Calculated properties

[a calculation of effective masses (r2SCAN on HSE06's structure, without spin-orbit coupling)] TeO3 (R-3c): ⟨mh*⟩ (r²SCAN) = 3.61 m₀, DOS effective mass of electrons mde = 0.58 m₀, minimum directional electron effective mass = 0.46 m₀, electron effective mass in the heaviest direction = 0.68 m₀, hole density-of-states effective mass = 9.33 m₀, hole effective mass in the lightest direction = 2.58 m₀
[a calculation of effective masses (r2SCAN on HSE06's structure, without spin-orbit coupling)] double perovskite Ba2CdWO6 (Fm-3m): ⟨mh*⟩ (r²SCAN) = 0.84 m₀, DOS effective mass of electrons mde = 3.94 m₀, minimum directional electron effective mass = 1.87 m₀, electron effective mass in the heaviest direction = 1.87 m₀, vertical energy gap from the conduction band edge to the next band up = 0.92 eV, hole density-of-states effective mass = 9.14 m₀
[a calculation of effective masses (r2SCAN on HSE06's structure, without spin-orbit coupling)] KCuO (Cmcm): ⟨mh*⟩ (r²SCAN) = 1.02 m₀, DOS effective mass of electrons mde = 2.79 m₀, minimum directional electron effective mass = 0.91 m₀, electron effective mass in the heaviest direction = 2.90 m₀, vertical energy gap from the conduction band edge to the next band up = 1.09 eV, hole density-of-states effective mass = 9.64 m₀
[a calculation of effective masses (r2SCAN on HSE06's structure, without spin-orbit coupling)] TlBa2TaO6 (Fm-3m): ⟨mh*⟩ (r²SCAN) = 0.75 m₀, DOS effective mass of electrons mde = 0.75 m₀, minimum directional electron effective mass = 0.37 m₀, electron effective mass in the heaviest direction = 0.37 m₀, vertical energy gap from the conduction band edge to the next band up = 1.80 eV, hole density-of-states effective mass = 8.68 m₀
[a calculation of effective masses (r2SCAN on HSE06's structure, without spin-orbit coupling)] Ba2HgWO6 (I-42m): ⟨mh*⟩ (r²SCAN) = 4.54 m₀, DOS effective mass of electrons mde = 0.60 m₀, minimum directional electron effective mass = 0.40 m₀, electron effective mass in the heaviest direction = 0.78 m₀, vertical energy gap from the conduction band edge to the next band up = 0.39 eV, hole density-of-states effective mass = 10.41 m₀
[a calculation of effective masses (r2SCAN on HSE06's structure, without spin-orbit coupling)] LiMgAlSe3 (Cm): ⟨mh*⟩ (r²SCAN) = 1.09 m₀, DOS effective mass of electrons mde = 0.30 m₀, minimum directional electron effective mass = 0.18 m₀, electron effective mass in the heaviest direction = 0.50 m₀, vertical energy gap from the conduction band edge to the next band up = 1.32 eV, hole density-of-states effective mass = 2.09 m₀
[a calculation of effective masses (r2SCAN on HSE06's structure, without spin-orbit coupling)] YTh2TaO8 (P2/c): ⟨mh*⟩ (r²SCAN) = 1.97 m₀, DOS effective mass of electrons mde = 7.07 m₀, minimum directional electron effective mass = 1.98 m₀, vertical energy gap from the conduction band edge to the next band up = 0.31 eV, hole density-of-states effective mass = 2.76 m₀, hole effective mass in the lightest direction = 1.27 m₀
[r2SCAN] YInS2 (P-3m1): ⟨mh*⟩ (r²SCAN) = 0.35 m₀, DOS effective mass of electrons mde = 0.88 m₀, minimum directional electron effective mass = 0.22 m₀, electron effective mass in the heaviest direction = 0.35 m₀, vertical energy gap from the conduction band edge to the next band up = 1.63 eV, hole density-of-states effective mass = 0.41 m₀
[a calculation of effective masses (r2SCAN on HSE06's structure, without spin-orbit coupling)] SrHfN2 (P4/nmm): ⟨mh*⟩ (r²SCAN) = 0.70 m₀, DOS effective mass of electrons mde = 1.06 m₀, minimum directional electron effective mass = 0.24 m₀, vertical energy gap from the conduction band edge to the next band up = 0.65 eV, hole density-of-states effective mass = 2.29 m₀, hole effective mass in the lightest direction = 0.48 m₀
[a calculation of effective masses (r2SCAN on HSE06's structure, without spin-orbit coupling)] Ac2MgO4 (I4/mmm): ⟨mh*⟩ (r²SCAN) = 1.51 m₀, DOS effective mass of electrons mde = 0.50 m₀, minimum directional electron effective mass = 0.43 m₀, electron effective mass in the heaviest direction = 0.70 m₀, vertical energy gap from the conduction band edge to the next band up = 1.98 eV, hole density-of-states effective mass = 5.18 m₀